First-principles data

With r2SCAN, we obtain for the (11-20) surface of Fe(IO3)3 (P63) (ending in half a plane of Fe over O) an energy of the lowest unoccupied surface state below the CBM of 0.16 eV and an average surface stress (fxx + fyy)/2 (positive in tension) of -0.1 N/m.

Calculations on Sr6Fe(CN2)2N3(010) surface (P2_12_12) (terminated by a half-occupied layer of N over C, N, Sr, Sr, SrN, FeN, SrN, Sr, Sr, N, C, 2 N and C) with r2SCAN yield an energy of the lowest unoccupied surface state below the CBM of 0.81 eV and an average surface stress (fxx + fyy)/2 (positive in tension) of 0.1 N/m.

With r2SCAN+rVV10, we obtain for the (010) surface of KOH·4H2O (P21/c) (ending in H over H and O) an energy of the lowest unoccupied surface state below the CBM of 0.13 eV and an average surface stress (fxx + fyy)/2 (positive in tension) of 0.3 N/m.